Simulation summary

formula, symmetry, functional, result
monoclinic SrIrO4, "C2/c, monoclinic", DFT (r2SCAN), second-order elastic constant C11 95.6 GPa; second-order elastic constant C12 59.0 GPa; second-order elastic constant C13 50.7 GPa; second-order elastic constant C22 156 GPa; second-order elastic constant C23 68.5 GPa; second-order elastic constant C33 119 GPa
cristobalite-type BPO4, I-4, DFT (r2SCAN), second-order elastic constant C11 159 GPa; second-order elastic constant C12 -38.8 GPa; second-order elastic constant C13 50.9 GPa; second-order elastic constant C33 178 GPa; second-order elastic constant C44 71.2 GPa; second-order elastic constant C66 61.3 GPa
orthorhombic La4SeS5, "Immm, orthorhombic", r2SCAN+rVV10, second-order elastic constant C44 13.5 GPa; second-order elastic constant C55 22.4 GPa; second-order elastic constant C66 43.9 GPa
Sr2Au3In2, Cmcm, DFT (r2SCAN), second-order elastic constant C44 15.4 GPa; second-order elastic constant C55 38.3 GPa; second-order elastic constant C66 9.6 GPa